Simulation summary

Compound, Space group, Method, "Volume dependence of the magnetic moment, ∂ln m/∂ln V", Bulk modulus [GPa]
Cu₂C₂N₃H₂Cl₂, "Imma, no. 74", r²SCAN, 0.00, 34.7
AgMg₃Sc₄, "P4/mmm, no. 123", r²SCAN, 2.22, 57.4
La3Fe2Si2N3, I4/mmm, r²SCAN, 1.66, 134
PtYBa₂O₆, "Fm3̄m, no. 225", r²SCAN, 0.12, 148
CoCr₃B₃, "Cmcm, no. 63", r²SCAN, 6.84, 215
RuTiSr₂O₆, "Fm3̄m, no. 225", r²SCAN, 0.24, 192
Zn₃Ti₂Zr₃, "Immm, no. 71", r²SCAN, 2.00, 111
Sn₂Co₂Mg, "Pmmn, no. 59", r²SCAN, 3.47, 83.0
AlInNi₂Co₂Mn₂, "P4̄m2, no. 115", r²SCAN, 0.43, 160